DFT results

DFT (r2SCAN) run on BaCaSn3 in Cmcm finished: average Ba Bader charge = 1.27 e, average Ca Bader charge = 1.38 e, average Sn Bader charge = -0.88 e